{"formula": "ordered Cd0.5Hg0.5Se", "sg": "Cm", "case": "-1.5% isotropic strain within the (001) plane", "xc": "DFT-r2SCAN", "lowest ω_opt(Γ) (< 0 if imaginary) [cm⁻¹]": 17.38}
{"formula": "Zr4C3", "sg": "C2/m", "xc": "DFT-r2SCAN", "stiffness coefficient c44 [GPa]": 119, "stiffness coefficient c55 [GPa]": 118, "stiffness coefficient c66 [GPa]": 101, "stiffness coefficient c15 [GPa]": 3.0, "stiffness coefficient c25 [GPa]": 2.0, "stiffness coefficient c35 [GPa]": -11.4}